At the DFT (LDA) level, tetragonal tin ditelluride (I4/mmm, #139) shows an atomic volume of 30.0 Å^3/atom. At the r²SCAN+rVV10 level, amorphous Si65B35 oxynitride with 21% N (remark: a learned potential made the glass; the cells have voids) shows a speed of sound (longitudinal) of 6.09 km s⁻¹ and a shear wave velocity of 3.56 km s⁻¹. According to DFT-r2SCAN, trigonal TaTi3Sb2P2 (P3m1, #156) (on the lattice of ZrTi3Sb2P2) has a lowest zone-center optical phonon frequency (negative if imaginary) of 85.20 1/cm. At the r²SCAN+rVV10 level, orthorhombic Ti2Sn3O10 (Cmm2, #35) shows a G of 105 GPa and an elastic modulus (E) of 272 GPa. At the r²SCAN with spin–orbit coupling level, triclinic BiCuS (P1, #1) (remark: The undoped crystal's own electrons and holes change the coefficient by 10 μV/K or more up to 10²¹ per cm³ at 300 K, up to 10²¹ at 600 K and up to 10²¹ at 900 K, and the second set's often at heavier doping and lower temperature too. Those values, of which some even have their sign reversed, hang on the overlap, and on giving electrons and holes the same relaxation time. r2SCAN can close a real gap. HSE06 gives these bands no gap) shows a 300 K thermoelectric power (TEP) without doping of 4 μV/K, a 600 K thermoelectric power (TEP) without doping of 2 μV/K and a 900 K thermoelectric power (TEP) without doping of -2 μV/K. At the r²SCAN+rVV10 with HSE06 band edges level, a film of tetragonal MnGa(110) on cubic LaAlO3(100) (remark: this method failed a lab check: a barrier's change between two metals on one substrate) shows an electron injection barrier of 0.862 eV and a hole injection barrier of 4.01 eV. At the DFT-PBEsol level, monoclinic Ga2AlPAs2 (Cm, #8) shows an atomic volume of 21.8 Å^3/atom. At the DFT-r2SCAN level, CaAu2S2 (I41/amd) shows a static relative permittivity of 16.5.